MgSe2 (Pnnm) by TASK => calculated Eg^dir − Eg (TASK) 0.04 eV
Ca2YAlO5 (Ima2) by TASK => calculated Eg^dir − Eg (TASK) 0.00 eV
Li2MgCl4 (Imma) by TASK => calculated Eg^dir − Eg (TASK) 0.03 eV
RbMg2GaF6 (R3m) by TASK => calculated Eg^dir − Eg (TASK) 0.10 eV